Computed values

crystal  symmetry  functional  fraction of hole scattering due to polar phonons in the pure crystal at 900 K [%]  p-type power factor anisotropy at 900 K (AMSET, best-axis peak over worst-axis value at the same doping)  maximum p-type power factor along the best axis at 900 K from AMSET [μW/(cm K²)]  hole conductivity σ_p from AMSET (10¹⁹ holes/cm³, 900 K) [S/cm]  hole drift mobility μ computed using AMSET at a carrier density of 10¹⁹ cm⁻³ and 900 K [cm²/(V s)]
PbLa2S4  I-42d, #122  AMSET without the carriers' screening of phonons (r²SCAN's bands fitted to HSE06's, with spin-orbit coupling)  97  13.5  10.8  3  2
RbCaAs  P4/nmm, #129  AMSET without the carriers' screening of phonons (r²SCAN's bands fitted to HSE06's, with spin-orbit coupling)  91  2.8  2.0  0.00  0.0